r2SCAN predicts that Al4GeS4 (Pa-3) has a mean atoms-in-molecules (AIM) charge on Al of 2.16 e, a mean atoms-in-molecules (AIM) charge on Ge of -2.22 e and a mean atoms-in-molecules (AIM) charge on S of -1.61 e.